Simulation summary

formula & space group & theory & result \\
\hline
AuPt$_2$Ru & R-3m & DFT (r2SCAN) & CIELAB lightness 89; a* coordinate in CIELAB color space -1; CIELAB b* (+ yellow, − blue) 3; C*$_{ab}$ 3 \\
Pd2Au & I4/mmm & DFT (r2SCAN) & electronic density of states N(E$_F$) with SO coupling 1.13 per eV per atom \\